According to AMSET without the carriers' screening of phonons (r²SCAN's bands fitted to HSE06's, with spin-orbit coupling), ZnGeAsP [#9] (temperature: 300, bands: hse06, carriers: holes, doping: 19) has an AMSET hole drift mobility at room temperature of 593 cm2/V·s, a hole mobility μh at room temperature along the second-highest-mobility axis (AMSET) of 486 cm2/V·s, a fraction of hole scattering due to polar phonons in the pure crystal at room temperature of 90 %, a 1/τ_POP (holes, pure crystal, 300 K) of 7.1 per ps, a μh (p = 10¹⁹ cm⁻³, 300 K, AMSET) of 167 cm2/V·s and an electrical conductivity σ computed with AMSET for 10¹⁹ cm⁻³ hole doping at room temperature of 268 S/cm.
At the AMSET without the carriers' screening of phonons (r²SCAN's bands fitted to HSE06's, with spin-orbit coupling) level, La3Cu3Bi4 [#220] (temperature: 300, bands: hse06, carriers: holes, doping: 19) shows an AMSET hole drift mobility at room temperature of 294 cm2/V·s, a hole mobility μh at room temperature along the second-highest-mobility axis (AMSET) of 294 cm2/V·s, a fraction of hole scattering due to polar phonons in the pure crystal at room temperature of 96 %, a 1/τ_POP (holes, pure crystal, 300 K) of 11.5 per ps, a μh (p = 10¹⁹ cm⁻³, 300 K, AMSET) of 204 cm2/V·s and an electrical conductivity σ computed with AMSET for 10¹⁹ cm⁻³ hole doping at room temperature of 327 S/cm.